V2CoPd6 (Fmmm) by r²SCAN with spin–orbit coupling → cobalt orbital moment m_orb for S ∥ c 0.063 μ_B
Ni₃FeTe₄ (nickel iron telluride) (P-43m, cubic) by r²SCAN with spin–orbit coupling → iron orbital moment m_orb for S ∥ a 0.087 μ_B, orbital magnetic moment of iron with spins along the b axis 0.095 μ_B
CrPt8 (I4/mmm) by r²SCAN with spin–orbit coupling → chromium orbital moment m_orb for S ∥ c 0.158 μ_B, chromium orbital moment m_orb for S ∥ a 0.135 μ_B
Ti₂FeAl₃ intermetallic (P6₃/mmc, hexagonal) by r²SCAN with spin–orbit coupling → titanium orbital moment m_orb for S ∥ a -0.001 μ_B
Ti₂MnCo₃ intermetallic (P6₃/mmc, hexagonal) by r²SCAN with spin–orbit coupling → cobalt orbital moment m_orb for S ∥ c 0.083 μ_B, cobalt orbital moment m_orb for S ∥ a 0.070 μ_B
Fe6CoPt (R-3m) by r²SCAN with spin–orbit coupling → cobalt orbital moment m_orb for S ∥ c 0.069 μ_B, platinum orbital moment m_orb for S ∥ c 0.118 μ_B, cobalt orbital moment m_orb for S ∥ a 0.070 μ_B
VCrPt₆ intermetallic (P-6m2, hexagonal) by r²SCAN with spin–orbit coupling → vanadium orbital moment m_orb for S ∥ c 0.068 μ_B, chromium orbital moment m_orb for S ∥ c 0.108 μ_B, vanadium orbital moment m_orb for S ∥ a 0.091 μ_B, chromium orbital moment m_orb for S ∥ a 0.126 μ_B
CrMn₂SbN (P4/mmm, tetragonal) by r²SCAN with spin–orbit coupling → antimony orbital moment m_orb for S ∥ a 0.001 μ_B